Calculated properties

| Compound | Space group | Case | Functional | Remark | Result |
|---|---|---|---|---|---|
| LaMgCuGe₂ | No. 119 | - | r2SCAN meta-GGA | - | number of 4s electrons per germanium atom in filled states 1.4; centroid of the occupied Ge 4s PDOS (EF = 0) -9.10 eV; number of 4p electrons per germanium atom in filled states 3.4; centroid of the occupied Ge 4p PDOS (EF = 0) -3.07 eV |
| V₃S(110) (I4̄2m)/Ga₂AsP(100) (P4̄m2) [zincblende (110)] interface | - | - | r2SCAN+rVV10 | - | smallest cross-interface atomic separation 2.33 Å; interface dipole potential step ΔV -0.62 eV |
| Hf₄NbN₅ | No. 87 | - | MN15-L | - | D(E) averaged from about 0.4 eV below to about 0.4 eV above EF 0.247 states/eV per atom |
| HfWSe₂Te₂ | No. 187 | - | DFT-LDA | doubtful: it relaxed to a cell whose proportions differ from the given one's by over 8% | D(E) averaged from about 0.2 eV below to about 0.2 eV above EF 0.609 states/eV per atom |
| Sc₂RuSn | No. 123 | - | r2SCAN meta-GGA | - | free-carrier plasma energy without interband screening 4.02 eV; unscreened plasma energy (minimum over polarisation directions) 3.82 eV; lowest plasmon excitation energy 13.19 eV; plasmonic quality factor −ε1/ε2 at 633 nm 0.04; αs (opaque sample) 43 %; T_lum (film thickness 10 nm) 22 % |
| MgLuNi₂P₂ | No. 164 | in the MgLaNi₂P₂ lattice | r2SCAN meta-GGA | - | D(E) averaged from about 0.2 eV below to about 0.2 eV above EF 0.593 states/eV per atom; direction-averaged Drude plasma frequency 3.950 eV; free-carrier plasma energy in the ab plane 4.350 eV; c-axis Drude plasma frequency 2.993 eV; product of resistivity and electron mean free path, averaged over directions 14.25 10⁻¹⁶ Ω m²; ρ0λ within the basal plane 12.88 10⁻¹⁶ Ω m² |
| AuSnSb | No. 216 | neutral interstitial Au, 24 atoms/cell | r2SCAN meta-GGA | - | D(E) averaged from about 0.4 eV below to about 0.4 eV above EF 0.355 states/eV per atom |
| HfZr3Ti | Cmcm | - | r2SCAN meta-GGA | - | N(EF) including spin-orbit coupling 1.06 per eV per atom; cohesive energy with SOC 5.43 eV atom⁻¹ |